LaNiO4 (space group P-1, no. 2), +2% strain along [001], no Poisson relaxation / PBEsol+SOC / net moment: 0.16 μB per atom
Sc2NpPuO8 (space group Cmmm, no. 65) / r2SCAN+U / site moments (Np): 1.11 μB / site moments (Pu): 3.47 μB
Sb6O5F8 (space group P1, no. 1) / r2SCAN and r2SCAN+rVV10 (remark: signs depend on the cell's orientation) / Pockels coefficient (r21): 1.71 pm/V / Pockels coefficient (r13): -1.39 pm/V / Pockels coefficient (r53): -1.21 pm/V / Pockels coefficient (r31): -1.08 pm/V / Pockels coefficient (r62): -0.69 pm/V / Pockels coefficient (r63): -0.27 pm/V
Cr2Se2S (space group C2/c, no. 15) / r2SCAN+rVV10 / energy of formation: -0.90 eV per atom
Ca2AgGa3 (space group Cm, no. 8) / r2SCAN / mean Bader basin volume (Ca): 14.4 Å³ / mean Bader basin volume (Ag): 26.6 Å³ / mean Bader basin volume (Ga): 24.4 Å³
(310) Mg2Ge5N8 surface (space group P2_1/m, no. 11) / r2SCAN / surface energy: 1.70 J/m²
Ba2CaP2 (space group P2_1/c, no. 14) / r2SCAN + spin-orbit coupling / undoped conductivity over relaxation time (900 K): 0.00014 ×10¹⁸ per Ω m s
EuPd2P2 (space group I4/mmm, no. 139) / PBEsol / current weighted mean free path at 300 K: 8.4 nm / size of the currents spin polarisation: 0.0 %
NbSeCl (space group R3m, no. 160) / HSE06 / computed least direct gap: 1.95 eV / computed band gap with spin-orbit coupling: 1.45 eV
CsBa2VCl8 (space group P2/m, no. 10) / r2SCAN+U+rVV10 / energy above hull: 64 meV/atom / density: 3.35 g/cm³
MgPd5Ga2 (space group I4/mmm, no. 139), lattice fixed to that of MgPd5Cd2 / r2SCAN+rVV10 / computed band gap: 0.00 eV
Zn7Si3O12Te (space group P-43n) / the study of doping limits (r2SCAN, against HSE06's band edges) / p-type doping limit above the valence-band top: 1.19 eV / n-type doping limit below the conduction-band bottom: -0.24 eV